| compound | symmetry | system | theory | result |
|---|---|---|---|---|
| Sn2Ti5Sb | No. 55 | 119Sn Mössbauer spectroscopy | r2SCAN meta-GGA | Sn IS vs. CaSnO3 or SnO2 1.69 mm/s; quadrupole splitting ΔEQ of Sn -0.52 mm/s; EFG tensor eigenvalue Vzz for Sn 6.27 ×10²¹ V/m²; asymmetry parameter of the electric field gradient at Sn 0.03 |
| TaWMo | P3m1 | - | r2SCAN meta-GGA | reflectance (λ = 450 nm) 56 %; reflectance (λ = 550 nm) 56 %; reflectance (λ = 633 nm) 59 %; reflectance (λ = 650 nm) 59 % |